{"formula": "Cd4Po2SSe", "sg": "#39", "xc": "DFT-HSE06", "volume [Å³/atom]": 32}
{"formula": "C16H28N2S2Zn", "sg": "C2", "xc": "DFT (LDA)", "volume [Å³/atom]": 9}